Computed values

| Crystal | Space group | System | Functional | γ_surf [J/m²] |
|---|---|---|---|---|
| Zr2GeTe | R3m | (01-18) surface | r2SCAN | 1.05 |
| La2NiN(130) surface | Cmcm, No. 63 | no spin | r2SCAN | 1.00 |
| Rb2S(210) surface | Pnma, No. 62 | - | r²SCAN+rVV10 | 0.37 |
| InAl2F9(01-11) surface | P321, No. 150 | - | r2SCAN | 0.92 |